Calculations on the zinc silicide Zn4Si (space group Im-3m) with AM05 yield a cell volume V of 166.7 Å³, a number of formula units Z of 2 and a volume per atom of 16.67 Å³. Calculations on intermetallic VIr3Al2 (space group P4/mmm) with HISS yield a unit cell volume (6 atoms) of 79.32 Å³ and a volume per atom of 13.22 Å³. With optB86b-vdW, we obtain for BiSbBr6 (space group R3) a cell volume V (hexagonal axes, Z = 3) of 824.2 Å³ and a volume per atom of 34.34 Å³. With MACE-MPA-0 (machine-learned potential), we obtain for the molybdenum tungsten platinum silicide MoWPt4Si6 (space group Pm) a volume of the unit cell of 177.0 Å³ and a number of formula units Z of 1. Calculations on coloradoite (mercury telluride) with HSE06 yield a cell volume V (Z = 4) of 282.8 Å³. With r²SCAN, we obtain for the tantalum ruthenium silicide TaRu5Si4 (space group P4/mmm) a cell volume V of 129.9 Å³ and a number of atoms in the cell of 10. Calculations on BrO4ThV (space group C2/m) with r²SCAN yield a unit cell volume of 501.2 Å³, a number of atoms in the cell of 28 and a volume per atom of 17.90 Å³. With PET-OMat-S (machine-learned potential), we obtain for HgS2SeZn2 (space group Imm2) a volume of the unit cell of 280.9 Å³ and a number of atoms in the cell of 12. With HSE06, we obtain for K9Mo5O24ReSr (space group P1) a unit cell volume (40 atoms) of 818.0 Å³ and a volume per atom of 20.45 Å³. With r²SCAN, we obtain for the calcium platinum silicide Ca2Pt6Si (space group P63/mmc) a conventional cell volume of 653.8 Å³, a number of atoms in the cell of 36 and a volume per atom of 18.16 Å³. With r2SCAN+U, we obtain for BeV4O9 (space group P4/n) a unit cell volume of 314.7 Å³ and a number of formula units Z of 2. Calculations on the sodium lithium nitride Na2LiN9 (space group C2/m) with PBEsol+D3(BJ)-ATM yield a cell volume V (24 atoms) of 301.3 Å³.